DFT results

We ran optB86b-vdW on perovskite NaMnF3 and found that its elastic constant C33 is 90.5 GPa, its elastic constant C44 is 20.6 GPa and its elastic constant C66 is 26.5 GPa.

We ran r²SCAN on La3AuO6 (lanthanum gold oxide) in P2_1/c, #14 and found that its volume is 17 Å³ per atom.

When intermetallic Sc6RuPd in I4/mmm, #139 is calculated with r²SCAN, the unscreened plasma energy of free electrons is 2.91 eV, the least unscreened plasma energy over polarisations is 1.93 eV, the lowest plasmon is 12.38 eV, the sunlight absorbed by an opaque piece is 46 %, the daylight through a 10 nm film is 36 % and the width of hyperbolic range is 0.00 eV.

We ran r²SCAN+rVV10 on Fm-3m NbN(100) on I41/amd ScVO4(110) and found that its shortest distance across is 1.87 Å and its interface dipole is -2.00 eV.

We ran GW (G0W0 from HSE06) on a neutral Ga-on-In antisite in InGaAs2 in P-4m2 (32-atom cell) and found that its computed widest gap near the Fermi level is 0.780 eV and its computed gap between filled and empty levels is 0.780 eV. In experiments on undoped Ga0.5In0.5As (alloy, F-43m), the band gap is 0.81 eV.

When Ca2ScIrO6 in C2/m is calculated with r²SCAN, the Curie temperature is 214 K, the mean field temperature is 280 K, the Curie Weiss temperature is 280 K and the magnon bandwidth is 105 meV.

We ran r²SCAN, against HSE06's band edges on interstitial N in Dy2O3 in P-3m1 (remark: 4f levels left out) and found that its defect's donor level, below the conduction-band bottom is 3.91 eV, its defect's acceptor level, above the valence-band top is 2.62 eV and its defect's deepest level, from the nearer band edge is 2.62 eV.

When Mg4Rh2GaSi in P-6m2 is calculated with r²SCAN, the formation energy is -0.5 eV per atom.

When CaY2Si2S8 in Cc, #9 is calculated with HSE, the computed least direct gap is 3.78 eV and the computed band gap with spin-orbit coupling is 3.74 eV.

When CB electrons in Y2Hf2O5S2 in I4/mmm, #139 is calculated with r²SCAN+SOC, the highest power factor over relaxation time (with a coefficient of at least 100 microvolt per K, 300 K) is 5.0 ×10¹⁰ W/(m K² s) and the highest power factor over relaxation time (with a coefficient of at least 100 microvolt per K, 600 K) is 13 ×10¹⁰ W/(m K² s).

We ran r²SCAN on ScTi4N5 (scandium titanium nitride) in Immm, #71 and found that its computed band gap is 0.0 eV.

We ran r²SCAN+rVV10 with HSE06 band edges on a H interstitial (H_{i}) in CsSeCN in Pnma, #62 and found that its unpaired electrons (charge +1) is 0.00, its unpaired electrons (charge 0) is 1 and its unpaired electrons (charge -1) is 0.00.